Simulation summary

- CsNa2VO4 (No. 121): r2SCAN electron effective mass 1.84 m₀
- Ba4TeSe3 (R-3m): r²SCAN+D3(BJ)-ATM+SOC electron effective mass 0.41 m₀
- FrFeCr2O8 (No. 147): r²SCAN+U electron effective mass 3.00 m₀
- Cs2Pd3Se4 (Fmmm): r²SCAN+rVV10 electron effective mass 1.00 m₀
- Cs2UMo3O12 (No. 13): r²SCAN+U electron effective mass 1.30 m₀
- AgZn2InSe4 (No. 121): HSE06 electron effective mass 0.12 m₀
- HP1-silicon disulfide (No. 14), -3.6% axial strain in the [001] direction: BEEF-vdW electron effective mass 0.90 m₀
- Mg4OTe3 (No. 160): N12 electron effective mass 0.20 m₀
- C9H9BrCuN5 (P-1): r²SCAN+rVV10 electron effective mass 3.20 m₀
- Na2CdTiF8 (Cmmm): r2SCAN electron effective mass 30.00 m₀
- Ag2InF5 (No. 63): PBEsol electron effective mass 0.48 m₀
- LiPtCl4 (No. 15): r²SCAN+rVV10 electron effective mass 17.00 m₀
- SnAt2 (No. 186): r²SCAN+rVV10 electron effective mass 0.22 m₀
- Cd6HgTe7 (No. 160): r2SCAN electron effective mass 0.07 m₀
- BaSrAsSbO6 (No. 8): PBEsol (remark: doubtful) electron effective mass 0.30 m₀
- K3NaNb4O12 (Im-3m): r2SCAN (remark: doubtful) electron effective mass 0.41 m₀